DFT results

## Sc2SbS in R-3m
optB88-vdW results
density of states within about 0.4 eV of the Fermi level: 0.482 states/eV per atom

## YMg4Pt15 in P4/mmm
DFT-r2SCAN results
colour CIELAB (L*): 83
colour CIELAB (a*): -4
colour CIELAB (b*): -1
colour CIELAB (C*): 4

## Sr3GeO5 in P4/ncc, La on Sr's site, site 4c at 0.25 0.25 0.01, in the growth that favours it most
r2SCAN with HSE06 band edges results
formation energy with Fermi level in mid gap: -0.22 eV

## CaSbF6 in R-3
DFT-HSE06 results
calculated band gap: 1.5 eV

## Fe3CoAl4 in P4/mmm, (104) surface, ending in Fe3CoAl4 over Fe3CoAl4
DFT-r2SCAN results
tensile surface stress averaged over directions: 1.6 N/m

## β-silicon nitride in P63/m, pair made of Ti substituting for Si and Ge substituting for Si
PBE0 results
remark: Ge_Si–Ti_Si(-3) has rearranged away from the named sites; some electrons of Ge_Si–Ti_Si(-3) may be the host's own
binding energy (positive if they attract) (Ge_Si(-2) + Ti_Si(-1) → Ge_Si–Ti_Si(-3)): -0.59 eV

## In3Ga2Sn3 in Immm
DFT-r2SCAN results
formation energy: 0.1 eV per atom

## ZrPd5 in Cmmm
DFT-r2SCAN results
colour CIELAB (L*): 81
colour CIELAB (a*): -3
colour CIELAB (b*): -1
colour CIELAB (C*): 3

## Bi2S2Se in Immm
PET-OMat-S+D3(BJ) (machine-learned potential) results
lowest optical phonon at the zone centre (negative if imaginary): 33.24 cm⁻¹

## FeAlSi in P4mm
DFT-r2SCAN results
calculated band gap: 0.0 eV

## Ba2La3Si7 in P-62m
DFT-r2SCAN results
bulk modulus: 59 GPa

## Sr2InSbTe5 in Cmc21
r2SCAN+rVV10 shifted to the HSE06 gap results
calculated onset above band gap: 0.54 eV
onset of direct absorption at 10 per μm: 1.99 eV
direct absorption at 589 nm: 20 per μm
efficiency of an ideal solar cell 0.5 μm thick by direct absorption: 19.5 %

## Hf3Ru2Co in P4/mmm
DFT-r2SCAN results
lowest optical phonon at the zone centre (negative if imaginary): 69.85 cm⁻¹

## CaMgGe in Pnma, Ca monovacancy
r2SCAN with HSE06 band edges results
transition level above valence band (0/-1): 0.01 eV
transition level below conduction band (0/-1): 0.28 eV
transition level above valence band (-1/-2): 0.02 eV
transition level below conduction band (-1/-2): 0.27 eV

## YNi2RhGa4 in R-3m
DFT-r2SCAN results
reflectance (450 nm): 48 %
reflectance (550 nm): 48 %
reflectance (633 nm): 51 %
reflectance (650 nm): 52 %

## half-Heusler HfPtGe, (111)-plane biaxial strain: +2.4%
PET-OMAD-S (machine-learned potential) results
volume: 20 Å³ per atom

## Hf6MoSb2 in P-62m
DFT-r2SCAN results
field gradient Vzz (Mo): 5.03 ×10²¹ V/m²
field gradient's asymmetry (Mo): 0.00
quadrupole coupling size (Mo): 2.68 MHz
highest NQR line (Mo): 0.803 MHz
field gradient Vzz (Sb): -1.43 ×10²¹ V/m²
field gradient's asymmetry (Sb): 0.00

## Pm-3m NdB6(111) on Pmc21 ScAlN2(100) [wurtzite (11-20)]
r2SCAN+rVV10 results
shortest distance across: 1.57 Å
interface dipole: -0.14 eV

## Zn2InNO2 in Cmc21, on the lattice of Zn2GaNO2
DFT-HSE06 results
calculated band gap: 1.9 eV

## Mg2Zn5Ga4 in Immm
DFT-r2SCAN results
plasma frequency: 5.06 eV
rms Fermi velocity: 7.98 ×10⁵ m/s
resistivity times mean free path: 16.4 ×10⁻¹⁶ Ω m²
lowest plasma frequency: 4.97 eV
highest plasma frequency: 5.13 eV
resistivity times mean free path along best axis: 15.1 ×10⁻¹⁶ Ω m²

## LiNi6O6F in I4/mmm
r2SCAN+U results
volume: 9 Å³ per atom

## C6H4CdN6O8Pb2 in C2/c
r2SCAN+rVV10 results
electrons per atom (filled shells, Pb 6s): 1.9
band centre from the valence band top (filled shells, Pb 6s): -5.04 eV
electrons per atom (filled shells, Pb 6p): 1.0
band centre from the valence band top (filled shells, Pb 6p): -3.07 eV
electrons per atom (filled shells, Cd 4d): 10
band centre from the valence band top (filled shells, Cd 4d): -6.47 eV

## Mg5Rh4In in P4/mmm
DFT-r2SCAN results
bulk modulus: 93 GPa

## La3Y2Se6 in R-3m
r2SCAN+rVV10 results
permittivity at 633 nm (ε1): 3.7
permittivity at 633 nm (ε2): 2.0

## Sr2ScInS5 in Cmc21
DFT-r2SCAN results
field gradient Vzz (Sc): 1.02 ×10²¹ V/m²
field gradient's asymmetry (Sc): 0.27
quadrupole coupling size (Sc): 5.44 MHz
highest NQR line (Sc): 1.16 MHz
field gradient Vzz (In): 13.5 ×10²¹ V/m²
field gradient's asymmetry (In): 0.75

## LaCu2Sn3 in P6/mmm
DFT-PBEsol results
shear modulus (Hill average): 9.13 GPa
Young's modulus (Hill average): 26.32 GPa
elastic constant C11: 91.46 GPa
elastic constant C12: 66.65 GPa
elastic constant C13: 54.86 GPa
elastic constant C33: 138.2 GPa

## β-zirconium nitride bromide, Gd substituting for Zr
r2SCAN+rVV10 with HSE06 band edges results
remark: 4f levels left out
transition level below conduction band (0/-1): 2.25 eV

## chalcopyrite copper aluminum diselenide, (100)-plane biaxial strain: -1%
DFT-PBEsol results
lowest optical phonon at the zone centre (negative if imaginary): 59.08 cm⁻¹

## Y2NbPt4Ge3 in P-4m2
DFT-r2SCAN results
absorption of a small sphere in water (400 to 700 nm): 12 μm²/μm³
absorption of a small sphere in water (700 to 1350 nm): 5.8 μm²/μm³

## beta-BaCu2S2
DFT-r2SCAN results
rms displacement along one axis at 298 K (Ba): 0.109 Å
rms displacement along one axis at 298 K (Cu): 0.134 Å
rms displacement along one axis at 298 K (S): 0.096 Å

## Ti2ZnC in P63/mmc
DFT-r2SCAN results
plasma frequency: 4.23 eV
rms Fermi velocity: 4.35 ×10⁵ m/s
resistivity times mean free path: 12.6 ×10⁻¹⁶ Ω m²
lowest plasma frequency: 2.18 eV
highest plasma frequency: 4.95 eV
resistivity times mean free path along best axis: 9.32 ×10⁻¹⁶ Ω m²

## Hf5Fe2Au in I4/mcm, neutral Hf vacancy (14-fold site), 32-atom cell
DFT-r2SCAN results
mean outward shift of the defect site's first shell of neighbours: -0.040 Å
largest shift of a host atom: 0.142 Å